Computed values

crystal & space group & method & result \\
\hline
cubic ZnCuAuHf & F-43m & r2SCAN & volume of the conventional unit cell (16 atoms) 256.1 Å³ \\
monoclinic YAgTl$_2$Cl$_6$ & P2$_1$/c & r2SCAN+rVV10 & unit cell volume 552.4 Å³; number of atoms in the cell 20 \\
monoclinic Ir$_2$Ba$_2$S$_3$O & Pm & PBEsol & cell volume (8 atoms) 179.7 Å³ \\
Ru3NiSi2 & P-4m2 & HSE06 & unit cell volume (Z = 1) 82.94 Å³ \\
cubic Pt$_6$Sc$_2$B & Fm-3m & PBEsol & cell volume 538.5 Å³; number of formula units Z 4; volume per atom 14.96 Å³ \\
BaGa2PbO6 & R-3 & B1WC & volume of the conventional unit cell (hexagonal axes, Z = 3) 457.6 Å³; volume per atom 15.25 Å³ \\
monoclinic Sn$_5$SSe$_4$ & C2/m & GAM & cell volume V 595.3 Å³; number of formula units Z 2 \\
orthorhombic Al$_3$GaPAs$_3$ & Pmm2 & r2SCAN & volume of the unit cell 177.8 Å³; number of formula units Z 1 \\
VRh & Cmmm & HSE06 & volume of the conventional unit cell (Z = 4) 105.8 Å³ \\
In4PAs3 & I-42m & PET-OMAD-S (machine-learned potential) & unit cell volume 440.2 Å³; number of formula units Z 2; volume per atom 27.51 Å³ \\
NiCaSi$_2$O$_6$ clinopyroxene & - & r2SCAN+U & unit cell volume (Z = 4) 437.2 Å³; volume per atom 10.93 Å³ \\
SbInS3 & R3c & HSE06 & unit cell volume (hexagonal axes, 30 atoms) 767.0 Å³ \\